Simulation summary

crystal; symmetry; system; method; remark; formation energy ΔEf with the Fermi level at the center of the bandgap [eV]
ZnInGeAs3; #8; Al-on-Zn substitution, optimal growth conditions for forming the defect; r²SCAN+rVV10 with HSE06 band edges; further charges may be stable; 0.02
LaZnSbO; #129; La-on-Zn antisite, optimal growth conditions for forming the defect; r²SCAN with HSE06 band edges; -; 2.88
Zn3WN4; Pmn21; N vacancy, site 2a at 0 0.14 0.62, in equilibrium with the phases into which the crystal would decompose; r²SCAN with HSE06 band edges; further charges may be stable; 2.20
Ruddlesden-Popper SrLa2Al2O7; -; Y-on-Sr substitution, optimal growth conditions for forming the defect; r²SCAN with HSE06 band edges; further charges may be stable; -0.78
petedunnite (CaZnSi2O6); #15; Li-on-Ca substitution, optimal growth conditions for forming the defect; r²SCAN with HSE06 band edges; further charges may be stable; -0.08
wolframite-type ScTaO4; -; Zr-on-Sc substitution, optimal growth conditions for forming the defect; r²SCAN with HSE06 band edges; -; -1.40
TiAs2O7; #15; O vacancy, 8f position, fractional coordinates 0.24, 0.01, 0.92, synthesis conditions most favouring the defect; r²SCAN with HSE06 band edges; further charges may be stable; 0.52
BaZnGaF7; #14; Tb-on-Ba substitution, optimal growth conditions for forming the defect; r²SCAN with HSE06 band edges; -; 0.02
ferroelectric orthorhombic ZrO2; -; In-on-Zr substitution, optimal growth conditions for forming the defect; r²SCAN with HSE06 band edges; further charges may be stable; 0.16
Ba2SeS; #166; N-on-Se substitution, optimal growth conditions for forming the defect; r²SCAN+rVV10 with HSE06 band edges; -; 1.61
Ca6Bi2AsP; #14; As vacancy, optimal growth conditions for forming the defect; r²SCAN+rVV10 with HSE06 band edges; -; 1.48
CeHf3O8; P-1; Ce vacancy, in the growth that favours it most; r²SCAN with HSE06 band edges; -; 5.25
Sr2TaN3; #36; La-on-Sr substitution, optimal growth conditions for forming the defect; r²SCAN with HSE06 band edges; further charges may be stable; -0.68
Hf3O3N2; #8; N vacancy, Wyckoff 2a (0.82, 0, 0.06), at the chemical potential limit that most favors the defect; r²SCAN with HSE06 band edges; further charges may be stable; 1.81
MoS2; #194; O-on-S substitution, optimal growth conditions for forming the defect; r²SCAN+rVV10 with HSE06 band edges; The perfect crystal gains by a distortion that a defect or a carrier set off in another calculation, so it is probably unstable at 0 K, and these numbers are for the undistorted form; 0.45
α-GaGeTe; -; Sb-on-Te substitution, optimal growth conditions for forming the defect; r²SCAN+rVV10 with HSE06 band edges; -; 0.19